DFT results

SevenNet-0 (machine-learned potential) gives tetragonal Pb6MgSe7 (I4/mmm, #139) (on the lattice of Pb6CdSe7) a wavenumber of the lowest-lying optical phonon at the Brillouin zone centre (negative if imaginary) of -98.18 cm-1.

r2SCAN+rVV10 gives orthorhombic LaAuTe2 (Pbcm, #57) a La-projected mean phonon frequency of 95 cm-1, an Au-projected mean phonon frequency of 64 cm-1 and a Te-projected mean phonon frequency of 108 cm-1.

PET-OMAD-S (machine-learned potential) predicts that In4AlPSb4 (R3m) has a wavenumber of the lowest-lying optical phonon at the Brillouin zone centre (negative if imaginary) of 27.60 cm-1.

r2SCAN+U predicts that trigonal LaFeTeO6 (P-31c, #163) (at 600 K) has a lattice thermal conductivity along the a axis of 3.3 W m-1 K-1, a lattice thermal conductivity along the b axis of 3.3 W m-1 K-1 and a lattice thermal conductivity along the c axis of 2.8 W m-1 K-1.

HSE06+D3 predicts that CdI2-type SiS2 (P-3m1) has a total magnetic moment per atom of 0.0 μ_B/atom.

r2SCAN predicts that SrCaCuF6 (P-31c) (remark: has imaginary modes) has a wavenumber of the most imaginary phonon mode of -97 cm-1, a max. phonon frequency of 524 cm-1 and a maximum ω_LO(Γ) of 524 cm-1.

EAM (force field) gives hexagonal Ti5Ta (P-62m, #189) (+1.2% uniaxial strain along [0001]) an E_strain of 1.287 meV atom⁻¹ and a uniaxial tensile stress (negative in compression) of 2.016 GPa.

r2SCAN-L gives CuBi3O6 (P2/m) a formation energy of -1.1 eV per atom.

r2SCAN predicts that orthorhombic Ca2PdPtGe4 (Amm2, #38) has an occupation n_4d per Pd atom of 9.3, a Pd 4d-band center vs. E_F (occupied states) of -3.75 eV, an occupation n_5d per Pt atom of 9.0, a Pt 5d-band center vs. E_F (occupied states) of -3.91 eV, an occupation n_4s per Ge atom of 1.6 and a Ge 4s-band center vs. E_F (occupied states) of -8.52 eV.

r2SCAN+U predicts that trigonal Fe3B7O13Cl boracite (at 600 K) has a κ_L of 5.2 W m-1 K-1, a lattice thermal conductivity without isotope scattering of 5.2 W m-1 K-1, a lattice thermal conductivity at a crystallite size of 100 nm of 3.7 W m-1 K-1, a lattice thermal diffusivity of 1.5 mm²/s, a constant-volume heat capacity of 3.56 MJ/(m³ K) and a C_v-weighted anharmonic phonon linewidth as % of frequency of 2.0.

r2SCAN+rVV10 gives monoclinic KAgCu2Te2 (C2/m, #12) an energy above the hull (EAH) of 15 meV atom⁻¹, a cohesive energy of 3.30 eV per atom, a crystal density of 6.07 g/cm³ and a formation energy with SOC of -0.397 eV per atom.

rVV10 gives NaNbOCl4 (C2) (remark: without LO-TO splitting) a maximum zone-center phonon frequency (no LO-TO splitting) of 666 cm-1.